Calculated properties

| compound | symmetry | theory | effective mass of electrons [m_0] |
|---|---|---|---|
| magnesium germanium nitride | P3m1 | TASK | 0.20 |